First-principles data

Sr2Pb4Te5S (space group C2/m); DFT (PBEsol); ΔHf: -0.85 eV/atom
W(Te1−xSex)2 (x = 0.3665) (space group P6_3/mmc), disordered solid solution; r²SCAN+rVV10; ΔHf: -0.26 eV/atom
rhombohedral Hg6CdTe7 (space group R3m); DFT (r2SCAN); ΔHf: -0.25 eV/atom
tetragonal Ga5PtHf (space group P4/mmm); DFT (r2SCAN); ΔHf: -0.43 eV/atom
monoclinic Ga3CuZr2 (space group Cm); DFT (r2SCAN); ΔHf: -0.60 eV/atom
tetragonal Mg6PdCa (space group P4/mmm); DFT (r2SCAN); ΔHf: -0.10 eV/atom
hexagonal UCs3Cl8 (space group P6_3mc); r²SCAN+U; ΔHf: -2.09 eV/atom
hexagonal Fe2P (space group P-62m); DFT (PBEsol); ΔHf: -0.55 eV/atom; vs observed: formation enthalpy -38.3 kcal/mol (298 K)